Crystal & Symmetry & Functional & Result \\
\hline
Cu5Si & P-62m & DFT (r2SCAN) & volume of the unit cell 68.88 Å³; number of formula units Z 1; volume per atom 11.48 Å³ \\
ZrCo2Al5 & I4/mmm & DFT (r2SCAN) & cell volume V 229.1 Å³; number of formula units Z 2 \\
tetragonal Cl6Cs2CuH & I4/mmm & r2SCANh & volume of the conventional unit cell 549.6 Å³; number of atoms in the cell 20 \\
AlGa2B3N3As3 & P-62m & optB88-vdW & unit cell volume 198.2 Å³; number of atoms in the cell 12 \\
orthorhombic Co8Mo2NiTa & Pmm2 & MACE-MPA-0 (machine-learned potential) & unit cell volume (12 atoms) 141.5 Å³ \\
orthorhombic Mo3Nb & Immm & DFT (PBEsol) & cell volume V (Z = 2) 126.3 Å³ \\
orthorhombic Br2Cl2CrCs2 & Cmce & DFT (PBE) & unit cell volume 1007 Å³; number of atoms in the cell 28; volume per atom 35.97 Å³ \\
monoclinic BaO12Ru2SrTe2 & C2 & r2SCAN+rVV10 & unit-cell volume 526.2 Å³; number of formula units Z 2; volume per atom 14.62 Å³ \\
pyrite-type GeN2 & Pa-3 & DFT (r2SCAN) & volume of the unit cell 102.7 Å³; number of formula units Z 4 \\
half-Heusler CoSbZr & - & HSEsol & volume of the conventional unit cell 214.1 Å³; number of formula units Z 4; volume per atom 17.84 Å³ \\
tetragonal CdP4Si2Zn & I-4 & r2SCANh & unit cell volume (16 atoms) 320.3 Å³; volume per atom 20.02 Å³ \\
SrSc2F8 & C2/m & hybrid DFT (HSE06) & volume of the conventional unit cell 257.0 Å³; number of formula units Z 2 \\
Ca8Zn3Ag & P422 & DFT (r2SCAN) & cell volume V 372.1 Å³; number of formula units Z 1 \\
stannite CuZn2GaSe4 & I-42m & DFT (r2SCAN) & unit-cell volume 356.2 Å³; number of formula units Z 2 \\
hexagonal Al2C & P63/mmc & SCAN+rVV10 & volume of the conventional unit cell 77.79 Å³; number of formula units Z 2 \\
hexagonal NiSn8 & P-62m & PET-OMat-S (machine-learned potential) & unit cell volume (9 atoms) 234.2 Å³; volume per atom 26.02 Å³ \\